Simulation summary

crystal & symmetry & system & functional & remark & result \\
\hline
NiAs-type chromium(II) selenide & P6$_{3}$/mmc & - & MACE-MPA-0 (machine-learned potential) & not the ground state & softest optical mode frequency at q = 0 (negative if unstable) 109.0 cm^-1 \\
O6 Pb2 Sr1 Ti1 & F$\bar{4}$3m & - & EV93 & - & computed E$_{g}$ (direct) 2.144 eV \\
Sc3AlO6 & Cmc21 & at 600 K & r²SCAN & - & lattice contribution to the thermal conductivity along a within one grain of size 100 nm 2.7 W/mK; intragrain lattice thermal conductivity along b for a grain size of 100 nm 2.1 W/mK; intragrain lattice thermal conductivity along c for a grain size of 100 nm 3.2 W/mK \\
CoNiAs & Amm2 & - & r²SCAN & - & intraband plasma frequency 2.18 eV; Fermi velocity v$_{F}$ (rms) 2.63 ×10⁵ m/s; electrical resistivity times electron MFP 28.8 ×10⁻¹⁶ Ω m²; lowest plasma frequency ω$_{p}$ 1.71 eV; maximum plasma frequency 2.89 eV; ρ × λ (best axis) 16.1 ×10⁻¹⁶ Ω m² \\
As2 O8 V1 Yb1 & C2/m & - & r2SCAN+U & - & 5d-projected local density of states at the Fermi level per eV per ytterbium atom 0.007; 4f-projected local density of states at the Fermi level per eV per ytterbium atom 4.63; 3d-projected local density of states at the Fermi level per eV per vanadium atom 1.26; 4s-projected local density of states at the Fermi level per eV per arsenic atom 0.006; 4p-projected local density of states at the Fermi level per eV per arsenic atom 0.011; 2p-projected local density of states at the Fermi level per eV per oxygen atom 0.069 \\
Ca3 K2 O10 Si3 & P$\bar{1}$ & - & r²SCAN & - & B/G 1.39; speed of sound (longitudinal) 6.29 km/s; S-wave velocity V$_{S}$ 3.82 km/s; mean sound speed 4.22 km/s; Debye temperature 526 K; κ$_{L}$,min 1.4 W/mK \\
Ga2 Ir2 Sr1 & Fddd & - & r²SCAN & - & Ga quadrupolar coupling magnitude 59.6 MHz; highest ν$_{NQR}$(Ga) 32.4 MHz \\
Ag1 Al1 Se1 Te1 & I2$_{1}$2$_{1}$2$_{1}$ & holes in the valence band & HSE06 + spin-orbit coupling & - & (S²σ/τ)_max at T = 300 K subject to abs(S) ≥ 100 μV/K 9.8 ×10¹⁰ W/(m K² s) \\
Ga2 In4 Sr1 & Cmmm & - & r²SCAN & - & L* 89; a* value 0.00; CIE 1976 b* coordinate 1; chroma in the CIE L*a*b* colour space 1 \\
Bi1 Nb3 S6 & P6$_{3}$22 & - & HSE & - & computed smallest direct band-gap energy E$_{g}$,dir 0.32 eV \\
In9 Ni2 & P2/m & - & r²SCAN & - & Ni 3d electron count per atom (filled states) 9.0; occupied Ni 3d band center relative to the Fermi level -1.72 eV; In 5s electron count per atom (filled states) 1.2; occupied In 5s band center relative to the Fermi level -5.18 eV; In 5p electron count per atom (filled states) 1.9; occupied In 5p band center relative to the Fermi level -3.37 eV \\
KSbSe2 & C2/c & temperature: 600, bands: hse06, doping: 21 & Boltzmann transport at a constant relaxation time (r2SCAN's bands fitted to HSE06's, with spin-orbit coupling) & - & Seebeck coefficient at 600 K and a hole concentration of 10²¹ cm⁻³ in the constant relaxation time approximation 115 μV K⁻¹; hole conductivity effective mass at p = 10²¹ cm⁻³ and 600 K 2.10 m_0; Fermi surface complexity factor at a hole concentration of 10²¹ cm⁻³ and 600 K 1.0; power factor S²σ at optimal hole doping at 600 K for a relaxation time of 10 fs 17.7 μW/(cm K²); p-type PF_max (best axis, 600 K, τ = 10 fs) 44.0 μW/(cm K²); best-to-worst-axis S²σ ratio at 600 K, at the hole concentration that maximizes the best-axis S²σ 9.7 \\